DFT results

InMg2NaSe2S2 (space group Fmm2, orthorhombic)
functional: PBEsol+SOC
remark: doubtful: it includes the strain energy of another functional's geometry
formation energy referenced to the I-42m phases of NaMg2InSe4 and NaMg2InS4: 3.612 meV per atom